Simulation summary

Formula & Space group & System & Functional & Result & experiment \\
\hline
La$_2$Si$_2$I & Imma & - & r2SCAN+rVV10 & E$_{hull}$ 33 meV per atom; atomization energy per atom 4.99 eV/atom; total DOS at the Fermi energy 0.27 per eV per atom; band-structure Sommerfeld coefficient γ$_{band}$ 3.20 mJ/(mol K²); density 5.22 g cm⁻³; formation energy E$_f$ calculated with spin–orbit coupling (SOC) -1.081 eV/atom & - \\
Ba$_3$CoScO$_6$ & R$\bar{3}$c & - & r2SCAN+U & constant-volume heat capacity (Cv, 50 K) 43 J/(mol K); constant-volume heat capacity (Cv, 100 K) 103 J/(mol K); constant-volume heat capacity (Cv, 200 K) 188 J/(mol K); constant-volume heat capacity (Cv, 298 K) 227 J/(mol K); constant-volume heat capacity (Cv, 600 K) 261 J/(mol K); constant-volume heat capacity (Cv, 1000 K) 270 J/(mol K) & - \\
FeSbO$_2$F$_2$ & C2/c & - & r2SCAN+U & constant-volume heat capacity (Cv, 50 K) 19.8 J/(mol K); constant-volume heat capacity (Cv, 100 K) 55.2 J/(mol K); constant-volume heat capacity (Cv, 200 K) 100.8 J/(mol K); constant-volume heat capacity (Cv, 298 K) 121.8 J/(mol K); constant-volume heat capacity (Cv, 600 K) 141.6 J/(mol K); constant-volume heat capacity (Cv, 1000 K) 146.4 J/(mol K) & - \\
TiCuSiP & P4/nmm & lattice parameters set to ZrCuSiP values & PBEsol+DMFT & Sommerfeld coefficient 3.060 mJ/(mol K²) & - \\
Hf$_3$Zn$_2$Al & P4/mmm & - & DFT-r2SCAN & E$_{hull}$ 70 meV per atom; atomization energy per atom 4.53 eV/atom; total DOS at the Fermi energy 0.55 per eV per atom; band-structure Sommerfeld coefficient γ$_{band}$ 7.80 mJ/(mol K²); density 10.67 g cm⁻³; formation energy E$_f$ calculated with spin–orbit coupling (SOC) -0.260 eV/atom & - \\
Zr$_5$Pd$_4$Zn & P4/mmm & - & DFT-r2SCAN & E$_{hull}$ 82 meV per atom; atomization energy per atom 5.16 eV/atom; total DOS at the Fermi energy 0.84 per eV per atom; band-structure Sommerfeld coefficient γ$_{band}$ 19.9 mJ/(mol K²); density 8.50 g cm⁻³ & - \\
Ca$_5$Sn$_3$ & P6$_3$/mcm & - & DFT-r2SCAN & E$_{hull}$ 47 meV per atom; atomization energy per atom 3.24 eV/atom; total DOS at the Fermi energy 0.76 per eV per atom; band-structure Sommerfeld coefficient γ$_{band}$ 14.40 mJ/(mol K²); density 3.58 g cm⁻³; formation energy E$_f$ calculated with spin–orbit coupling (SOC) -0.719 eV/atom & - \\
ZrTiMn$_3$Si & P6$_3$mc & double counting: fixed, bands: pbesol, kelvin: 600 & PBEsol+DMFT at 600 K with a fixed double counting & relative DMFT spectral weight of the magnetic ions at the poorer gap edge (taken as 0 for no gap or a gap set by a wide band) 0.00 %; electronic heat capacity coefficient by DMFT 39.0 mJ/(mol K²) & - \\
MnAl$_2$Ge & Cmcm & - & PBEsol+DMFT & Sommerfeld coefficient 10.304 mJ/(mol K²) & - \\
rock-salt TiN & Fm-3m & - & DFT-r2SCAN & constant-volume heat capacity (Cv, 50 K) 1.8 J/(mol K); constant-volume heat capacity (Cv, 100 K) 11.0 J/(mol K); constant-volume heat capacity (Cv, 200 K) 27.4 J/(mol K); constant-volume heat capacity (Cv, 298 K) 36.6 J/(mol K); constant-volume heat capacity (Cv, 600 K) 45.8 J/(mol K); constant-volume heat capacity (Cv, 1000 K) 48.4 J/(mol K) & heat capacity = 36.2 J/(mol K) \\
Zr2MnZn & P4/mmm & at 7.5 GPa & PBEsol+DMFT & Sommerfeld coefficient 9.956 mJ/(mol K²) & - \\
CrMnNi$_{14}$ & P4/mmm & - & DFT-r2SCAN & E$_{hull}$ 29 meV per atom; atomization energy per atom 4.51 eV/atom; total DOS at the Fermi energy 1.28 per eV per atom; band-structure Sommerfeld coefficient γ$_{band}$ 48.3 mJ/(mol K²); density 8.87 g cm⁻³ & - \\